Simulation summary

BiInTe (Pnma), carriers: electrons, per-atom: 0.05 by r2SCAN => r2SCAN superconducting transition temperature at a doping of 0.05 electrons per atom 3.4 K, Tc (anisotropic, r2SCAN, 0.05 e⁻/atom doping) 3.7 K, λ (r2SCAN, electron doping of 0.05 e/atom) 0.91, Allen-Dynes logarithmic average frequency ωln for n-type doping of 0.05 carriers per atom, calculated with r2SCAN 5.1 meV